First-principles data

We ran revTPSS on PtWTa [P4/nmm] and found that its unit cell volume is 194.4 Å³, its number of formula units Z is 4 and its volume per atom is 16.20 Å³.